{"formula": "PrNd6Se8", "sg": "#225", "xc": "r²SCAN+rVV10", "conventional cell volume [Å³]": 1673, "number of atoms in the cell": 60}
{"formula": "LaRh4Hg", "sg": "#216", "xc": "MACE-MPA-0 (machine-learned potential)", "conventional cell volume [Å³]": 445.7, "number of atoms in the cell": 24}
{"formula": "Tl2CuBr4", "sg": "#123", "xc": "r²SCAN+rVV10", "conventional cell volume [Å³]": 233.0, "number of atoms in the cell": 7}
{"formula": "Pt3Se4Te2", "sg": "#164", "xc": "r²SCAN+rVV10", "conventional cell volume (Z = 1) [Å³]": 204.1, "volume per atom [Å³]": 22.68}
{"formula": "SnC (tin monocarbide)", "sg": "#186", "xc": "PBEsol", "conventional cell volume (Z = 4) [Å³]": 127.2, "volume per atom [Å³]": 15.91}
{"formula": "PdPb2", "sg": "#140", "xc": "PET-OMAD-S (machine-learned potential)", "conventional cell volume (12 atoms) [Å³]": 275.4}
{"formula": "PbFCl-type NdSF", "xc": "PBEsol", "conventional cell volume [Å³]": 102.9, "number of formula units Z": 2}
{"formula": "Li3MoO4(OH)", "sg": "#160", "xc": "r²SCAN+rVV10", "conventional cell volume (hexagonal axes) [Å³]": 417.6, "number of formula units Z": 3}
{"formula": "BiRuO3", "sg": "#161", "xc": "r²SCAN", "conventional cell volume (hexagonal axes) [Å³]": 363.6, "number of atoms in the cell": 30}
{"formula": "Mg3CdCu2Te6", "sg": "#6", "xc": "SevenNet-l3i5 (machine-learned potential)", "conventional cell volume [Å³]": 384.0, "number of formula units Z": 1}
{"formula": "PoSe2", "sg": "#12", "xc": "r²SCAN+rVV10", "conventional cell volume (6 atoms) [Å³]": 175.4}
{"formula": "Ni3Sb", "sg": "#166", "xc": "PBE", "conventional cell volume (hexagonal axes) [Å³]": 176.8, "number of atoms in the cell": 12}